CaCo3O6 (space group No. 63), (310) face by DFT-r2SCAN (remark: on (310), next to Co and O) -> r2SCAN dissociative adsorption energy of H2 (adjacent fragments) -1.07 eV